Calculated properties

Q: What does DFT (r2SCAN) give for TaRhCoZn [F-43m]?
A: The total magnetic moment per atom is 0.25 Bohr magnetons per atom.

Q: What does r²SCAN+U give for Li4SnVO6 [C2]?
A: The effective density of states in the valence band at 300 K is 5.4e+20 per cm³, the splitting between the top valence band and the next same-spin band is 1.51 eV and the E_VBM − E_VBM(opposite spin) is 1.41 eV.

Q: What does PBEsol+DMFT at 600 K with a fixed double counting, paramagnetic give for Ti4Cr2Ge5 [Ibam]?
A: The paramagnetic DMFT band gap is 0.0 eV, the m*/m_DFT from DMFT is 1.43, the Sommerfeld coefficient γ per formula unit from DMFT is 29.3 mJ/(mol K²), the instantaneous local moment from dynamical mean-field theory is 2.174 Bohr magnetons and the local magnetic moment at long times in dynamical mean-field theory is 0.74 Bohr magnetons.

Q: What does DFT (r2SCAN) give for La2PdGa12 [P4/nbm]?
A: The Ga 4s orbital occupancy per atom is 1.0, the DOS-weighted average of E − EF over occupied Ga 4s states is -6.63 eV, the Ga 4p orbital occupancy per atom is 2.0 and the DOS-weighted average of E − EF over occupied Ga 4p states is -3.59 eV.

Task: estimate the r²SCAN+rVV10 result for RbAgMnSe2 [Cmme].
Answer: main component Vzz of the EFG tensor at Mn 3.01 ×10²¹ V/m², asymmetry parameter of the electric field gradient at Mn 0.13, absolute value of the nuclear quadrupole coupling constant of manganese 24.0 MHz, highest nuclear quadrupole resonance frequency of manganese 7.17 MHz, main component Vzz of the EFG tensor at Se 6.46 ×10²¹ V/m² and asymmetry parameter of the electric field gradient at Se 0.92

Task: estimate the r²SCAN+U result for Ca2MnTiO6 [P21/c] (temperature: 300 K).
Answer: cubic-to-harmonic force ratio in percent at classical thermal displacements 14, four-phonon share of heat-carrying phonon scattering in per cent 8 and tunnelling contribution as a percentage of thermal conductivity 13

Task: estimate the r²SCAN+U result for PrNiO3 [R-3c].
Answer: interband part of Im ε(ω) at a photon energy of 0.5 eV 4.0, interband part of Im ε(ω) at a photon energy of 0.75 eV 4.7, interband part of Im ε(ω) at a photon energy of 1 eV 6.8, interband part of Im ε(ω) at a photon energy of 1.25 eV 7.7, interband part of Im ε(ω) at a photon energy of 1.5 eV 5.7 and interband part of Im ε(ω) at a photon energy of 2 eV 3.5

Task: estimate the r²SCAN+rVV10 result for V(110) on Ta2O5(111) (B-type pentoxide structure).
Answer: interfacial separation 1.08 Å